Computed values

Sr2V3O9 in Cc, monoclinic | r2SCAN+U with the gap of HSE06, with independent particles | film extinction coefficient at 193 nm: 1.10 | film n at 193 nm: 2.29
La3ScIn4 in P4/mmm, tetragonal | r2SCAN, with independent particles | film extinction coefficient at 193 nm: 2.15 | film n at 193 nm: 0.88 | film thickness required to reach an optical density of 3 at 193 nm: 53 nm
FeV2O6 in C2/c, monoclinic | r2SCAN+U with the gap of HSE06, with independent particles | film extinction coefficient at 193 nm: 1.16 | film n at 193 nm: 1.84
Ni3Bi2Se2 in C2/m | r2SCAN, with independent particles | film extinction coefficient at 193 nm: 1.67 | film n at 193 nm: 1.13 | film thickness required to reach an optical density of 3 at 193 nm: 67 nm
La2MgFeO6 in C2/m, monoclinic | r2SCAN with the gap of HSE06, with independent particles | film extinction coefficient at 193 nm: 0.55 | film n at 193 nm: 2.16